PtPbS [#198]
functional: r²SCAN
cell volume (Z = 4): 246.5 Å³

GaIn3P2Sb2 [#8]
functional: r²SCAN
unit cell volume: 458.3 Å³
number of atoms in the cell: 16
volume per atom: 28.64 Å³

rock salt lead sulphide
functional: optB86b-vdW
cell volume V (8 atoms): 210.9 Å³

Zr3Si2GeN8 [#5]
functional: PET-OMat-S+D3(BJ) (machine-learned potential)
cell volume: 339.7 Å³
number of atoms in the cell: 28

RbKNaReO4 [I-4]
functional: r²SCAN
volume of the conventional unit cell (16 atoms): 285.6 Å³
volume per atom: 17.85 Å³

TiLa2Ca [#164]
functional: optB88-vdW
cell volume (4 atoms): 132.2 Å³

RuNbSi [#46]
functional: r²SCAN
conventional cell volume: 526.7 Å³
number of formula units Z: 12

Ru3Mn [#59]
functional: r²SCAN
unit-cell volume: 102.7 Å³
number of atoms in the cell: 8
volume per atom: 12.84 Å³

IrNi2Te4 [#12]
functional: r²SCAN
volume of the conventional unit cell (Z = 2): 295.0 Å³
volume per atom: 21.07 Å³

Be4IrIn [F-43m]
functional: MS0
unit cell volume: 252.8 Å³
number of formula units Z: 4

In3Ba4TlO10 [#28]
functional: r²SCAN
unit cell volume: 618.5 Å³
number of atoms in the cell: 36

CuPt5S8 [F-43m]
functional: r²SCAN
unit cell volume: 997.4 Å³
number of atoms in the cell: 56

LiMgAlH6 [P21]
functional: r²SCAN
unit-cell volume: 160.4 Å³
number of formula units Z: 2

V3Ta2CN4 [#156]
functional: r²SCAN
conventional cell volume (10 atoms): 96.20 Å³
volume per atom: 9.620 Å³

GeBiInTe4 [I-4m2]
functional: PBE
volume of the conventional unit cell: 458.0 Å³
number of formula units Z: 2

PdSrSb [#194]
functional: r²SCAN+rVV10
unit cell volume (Z = 2): 162.7 Å³

SnGa2GeS6 [#43]
functional: LAK
unit-cell volume: 4050 Å³
number of atoms in the cell: 160

MgHgZn3S5 [R3m]
functional: MACE-MPA-0 (machine-learned potential)
unit-cell volume (hexagonal axes): 663.2 Å³
number of formula units Z: 3

Eu2PBr [#166]
functional: r²SCAN+rVV10
unit cell volume (hexagonal axes): 339.8 Å³
number of atoms in the cell: 12

Li9Fe5O14 [P1]
functional: r²SCAN+U
unit cell volume: 300.4 Å³
number of formula units Z: 1
volume per atom: 10.73 Å³

ordered Ba0.5Ca0.5S [#166]
functional: PET-OMat-S (machine-learned potential)
cell volume V (hexagonal axes): 338.9 Å³
number of atoms in the cell: 12

Li2RhAl [F-43m]
functional: SCAN
unit cell volume (16 atoms): 209.2 Å³

PbCo2Sc [#225]
functional: LDA
volume of the conventional unit cell (Z = 4): 232.3 Å³

C14H20O2S [#1]
functional: r²SCAN+rVV10
unit cell volume: 660.8 Å³
number of atoms in the cell: 74

Ru6AlNb2Ti3 [#12]
functional: PET-OMat-S (machine-learned potential)
conventional cell volume: 359.8 Å³
number of formula units Z: 2

Zn2ZrLaSb2 [#164]
functional: SevenNet-0 (machine-learned potential)
volume of the unit cell: 145.9 Å³
number of formula units Z: 1

GaCu4Sc [#216]
functional: r²SCAN
volume of the conventional unit cell (24 atoms): 325.7 Å³
volume per atom: 13.57 Å³

CuAu-ordered copper aluminum sulfide
functional: LDA
unit-cell volume: 69.96 Å³
number of formula units Z: 1

BeGeAs2 [#122]
functional: PBEsol
unit cell volume (Z = 4): 314.3 Å³
volume per atom: 19.64 Å³

Cu2Mg2Ba3As4 [#164]
functional: r²SCAN
unit cell volume (11 atoms): 285.0 Å³
volume per atom: 25.91 Å³

Ga3BP4 [#160]
functional: r²SCAN
cell volume (hexagonal axes, Z = 3): 434.2 Å³

β-pearl ash
functional: PBEsol
unit-cell volume: 372.6 Å³
number of atoms in the cell: 24
volume per atom: 15.53 Å³